Computed values

With r2SCAN+rVV10, we obtain for In4CdAs4Se [R3m] a conventional cell volume (hexagonal axes, Z = 3) of 846.0 Å³ and a volume per atom of 28.20 Å³. Calculations on V2W intermetallic [I4/mmm] with rev-vdW-DF2 yield a unit-cell volume of 84.40 Å³, a number of atoms in the cell of 6 and a volume per atom of 14.07 Å³. With r²SCAN, we obtain for FePt2 [I4/mmm] a unit cell volume of 86.22 Å³, a number of atoms in the cell of 6 and a volume per atom of 14.37 Å³. Calculations on MnSr2O3F [P4/nmm] with MACE-MPA-0 (machine-learned potential) (remark: not the ground state) yield a conventional cell volume (14 atoms) of 203.4 Å³ and a volume per atom of 14.53 Å³. Calculations on Nb3Si4As2 [C222] with PET-OMat-S (machine-learned potential) yield a volume of the conventional unit cell of 278.5 Å³, a number of formula units Z of 2 and a volume per atom of 15.47 Å³. With GGA-PBEsol, we obtain for zirconium niobium carbide (ZrNb2C2) [Immm] a unit-cell volume (10 atoms) of 138.3 Å³ and a volume per atom of 13.83 Å³. With PW91, we obtain for yttrium gallium oxide (YGaO3) [R-3c] a volume of the unit cell (hexagonal axes, Z = 6) of 342.8 Å³. With GGA-PBEsol, we obtain for Sr2CsAsI2 [P-6m2] a volume of the conventional unit cell of 237.2 Å³ and a number of atoms in the cell of 6. With GGA-PBEsol, we obtain for La4Co3O10 [I4/mmm] a unit-cell volume of 393.8 Å³ and a number of atoms in the cell of 34. Calculations on Pd4CuIn [C2/m] with r2SCAN+rVV10 yield a cell volume V (Z = 2) of 179.1 Å³. With r²SCAN, we obtain for barium tantalum oxynitride [P4/mmm] a volume of the unit cell of 69.00 Å³, a number of formula units Z of 1 and a volume per atom of 13.80 Å³. Calculations on zinc copper oxide (ZnCu3O4) [Pm-3m] with HSE06+D3(BJ) yield a unit cell volume of 72.59 Å³ and a number of atoms in the cell of 8. Calculations on strontium lead copper sulfide (Sr2Pb5Cu2S8) [P-1] with r²SCAN yield a unit cell volume (17 atoms) of 423.5 Å³. Calculations on Ba2EuNbO6 [I4/m] with r²SCAN yield a conventional cell volume (Z = 2) of 309.0 Å³ and a volume per atom of 15.45 Å³. Calculations on PbP7 [P21/c] with r²SCAN yield a conventional cell volume (32 atoms) of 721.3 Å³ and a volume per atom of 22.54 Å³. Calculations on B3 zinc oxide with PET-OMat-S (machine-learned potential) yield a unit cell volume (8 atoms) of 99.17 Å³ and a volume per atom of 12.40 Å³. With HSE, we obtain for Ca2ScAg3 intermetallic [P4/mmm] a unit cell volume (6 atoms) of 143.5 Å³ and a volume per atom of 23.91 Å³. With GGA-PBE, we obtain for gamma titanium aluminide a cell volume of 32.43 Å³ and a number of atoms in the cell of 2. Calculations on CaNi2In2 intermetallic [C2/m] with r²SCAN yield a conventional cell volume (Z = 2) of 200.4 Å³ and a volume per atom of 20.04 Å³. With r2SCAN+rVV10, we obtain for LaPb2Cl2F5 [Cmcm] a unit-cell volume (40 atoms) of 677.6 Å³. Calculations on K4Cd4W3MoTe8Cl12 [R3] with r2SCAN+rVV10 yield a conventional cell volume (hexagonal axes) of 2635 Å³ and a number of formula units Z of 3. Calculations on RhCo3 [Pm-3m] with MACE-MPA-0 (machine-learned potential) yield a unit cell volume (Z = 1) of 47.93 Å³ and a volume per atom of 11.98 Å³. With MS2, we obtain for hafnium platinum silicide (HfPtSi) [F-43m] a unit cell volume of 220.8 Å³ and a number of formula units Z of 4. Calculations on inverse perovskite InTi3N with vdW-DF3-opt1 yield a unit cell volume of 71.85 Å³ and a number of formula units Z of 1.